Calculated properties

Q: What does DFT (r2SCAN) give for MgCdZn2Be4Te8 (P1)?
A: The total spin moment is 0.00 μB/formula unit.

Task: estimate the PBEsol+U result for PbMnO3 (P63/mmc) (remark: other calculations of this phase find no net moment).
Answer: total spin moment 3.0 μB/formula unit

Q: What does DFT (r2SCAN) give for K3NaF4 (R-3m)?
A: The total spin moment is 0.00 μB/formula unit.

Q: What does DFT-PBE give for RuMnO4 (Cmmm) (remark: doubtful)?
A: The total spin moment is 1.55 μB/formula unit.

Q: What does DFT (r2SCAN) give for BiAsO3 (P-1)?
A: The total spin moment is 0.00 μB/formula unit.

Task: estimate the DFT (LDA) result for AsVS2Se2 (P3m1) (remark: another spin order may be lower).
Answer: total spin moment 0.61 μB/formula unit

Q: What does rev-vdW-DF2 give for AcIrI (R-3m)?
A: The total spin moment is 0.00 μB/formula unit.

Q: What does DFT (r2SCAN) give for L21 ScCo2Ge?
A: The total spin moment is 0.00 μB/formula unit.